DFT-r2SCAN gives TaW2 [P-3m1] a density of 18.45 g/cm³, a cohesive energy of 8.05 eV/atom and a states at Fermi level of 0.40 per eV per atom.